Simulation summary

SrAlSbO₅ in C2/c by r2SCAN → B_0 127 GPa
BaAuInGe2 in I4mm by r2SCAN → absorptive part of the interband relative permittivity at 3 eV 13, absorptive part of the interband relative permittivity at 5 eV 6.6